Formula	Symmetry	Case	Functional	Remark	Result
CrV2O6	C2	-	r²SCAN+U	-	calculated minimum direct band gap 1.36 eV
Rb2NaTa3O9	P-3m1	on the lattice of K2NaTa3O9	HSE06	-	calculated band gap E_g 3.54 eV
CaAg2Ge2	I4/mmm	+1% uniaxial strain along [110]	PBEsol	-	min. optical phonon freq. at Γ (imag. as negative) 60.25 cm⁻¹
C11H16N4O5	P21	-	r²SCAN+rVV10	-	calculated minimum direct band gap 4.46 eV
TlAgPuBr6	P-31c	-	r²SCAN+U	-	mean atomic volume 36.5 Å^3/atom
Ag (111)/CdF2 (111) (fluorite structure) interface	-	-	r²SCAN+rVV10	this method failed a lab check: a work of adhesion's change between two substrates	ideal work of separation (W_sep) 0.72 J m⁻²; adhesion work (no more than twice the surface energy of the metal) 0.72 J m⁻²; contact angle 115 deg
Si2N2O	-	Cu migration by the interstitial mechanism, orthorhombic, charge +1	RPA+ on r²SCAN's orbitals	this method missed its lab check	migration barrier along [0 0 1] 0.30 eV
B2S2O9	C2	+1.5% biaxial strain in the (001) plane, other dimensions held	mTASK	-	hole eff. mass (directional harmonic avg.) 3.020 m0
wurtzite ZnO	P63mc	Cu–F complex (Cu_Zn–F_O)	r²SCAN	-	lowest total energy found for defects 3.23 Å apart minus that of the nearest pair in the 0 charge state 0.56 eV; lowest total energy found for defects 3.79 Å apart minus that of the nearest pair in the 0 charge state 0.57 eV; lowest total energy found for defects 4.57 Å apart minus that of the nearest pair in the 0 charge state 0.57 eV
wolframite-type ScNbO4	P2/c	interstitial Sc, in the growth that favours it most	r²SCAN with HSE06 band edges	-	energy of defect formation with the Fermi level at the gap centre -0.36 eV
Sc3Ir2Cu	Cmmm	-	r²SCAN	-	rigidity modulus 60.5 GPa; elastic modulus 160 GPa; Poisson's ratio 0.32; calculated density 9.66 g cm⁻³; bulk modulus −V(∂P/∂V) 146 GPa; A_U 0.46
SrV2O6	C2/m	-	r²SCAN	-	second-order elastic constant C46 25.2 GPa